Simulation summary

DFT (r2SCAN) run on Re3HS4 in C2/m finished: field gradient Vzz (H) = 1.86 ×10²¹ V/m², field gradient's asymmetry (H) = 0.01, quadrupole coupling size (H) = 0.129 MHz, highest NQR line (H) = 0.097 MHz
r2SCAN+rVV10 with HSE06 band edges run on magnesium cadmium sulfide MgCd4S5 in R3m, Cd antisite on the Mg site, at the defect's most favorable μ limit (remark: Its formation energy is below zero at every Fermi level, so either the crystal takes up this defect in bulk, or a competing phase that would limit it isn't listed) finished: formation energy with Fermi level at valence band top (charge +2) = 0.60 eV, formation energy with Fermi level at valence band top (charge 0) = -0.11 eV